Simulation summary

Cl4Cs2I2Pa (No. 139) / DFT-HSE06 / calculated energy band gap: 3.3 eV
Al6Co5Pt (No. 65), at 4 gigapascals / DFT-PBEsol / calculated energy band gap: 0.0 eV
LiSbTe2 (P4mm) / sX-LDA (remark: doubtful: the gap is so narrow that the bands may be crossed or inverted) / calculated energy band gap: 0.1 eV
Co6PdRh (No. 187) / PBEsol+DMFT / calculated energy band gap: 0.0 eV
S4Se6SiSn4 (No. 156) / HSE06+D3(BJ) / calculated energy band gap: 1.0 eV
LaSe6Y3 (No. 43) / DFT-PBEsol / calculated energy band gap: 1.2 eV
PdF2-type nickel(II) fluoride (No. 205), spin arrangement: tetrahedral / WC / calculated energy band gap: 0.8 eV [observed: NiF2 (P42/mnm): band gap 9.0 eV]
SnSi3O8 (Pmmm), on the lattice of GeSi3O8 / DFT-HSE06 / calculated energy band gap: 6.4 eV
stannite Cu2GeHgTe4 / MS0 / calculated energy band gap: 0.0 eV
Mg6RhSn2 (No. 189) / DFT-r2SCAN / calculated energy band gap: 0.0 eV
SnTiSe2Te2 (P2/m) / DFT (LDA) / calculated energy band gap: 0.0 eV
V8Ir (I4/mmm) / DFT-r2SCAN / calculated energy band gap: 0.0 eV
Hf2Se6Sn (No. 164), (0001) in-plane biaxial strain of +1% / N12-SX / calculated energy band gap: 1.3 eV
AlInLa3 (No. 63) / DFT-r2SCAN / calculated energy band gap: 0.0 eV
RhBr3 (C2/m) / PBEsol+DMFT / calculated energy band gap: 1.5 eV
1T-molybdenum disulphide / r2SCAN+rVV10 / calculated energy band gap: 0.0 eV
Mg2SnSe4 (Fd-3m), +1.6% biaxial strain in the (001) plane / DFT-HSE06 / calculated energy band gap: 0.5 eV
Ga4AlN4As (R3m) / DFT-HSE06 / calculated energy band gap: 0.0 eV
CdHgSe4Zn2 (No. 156), at 6 gigapascals / DFT-HSE06 / calculated energy band gap: 1.3 eV
YCo2SiP (I4mm) / DFT-HSE06 / calculated energy band gap: 0.0 eV
BaIrZn3 (No. 74) / DFT-r2SCAN / calculated energy band gap: 0.0 eV
LiAgPuO4 (Imma) / DFT-r2SCAN / calculated energy band gap: 0.7 eV
Hf2Pt3 (No. 63) / r2SCAN+rVV10 / calculated energy band gap: 0.0 eV
Mg3SSe2 (No. 9) / DFT-HSE06 / calculated energy band gap: 3.8 eV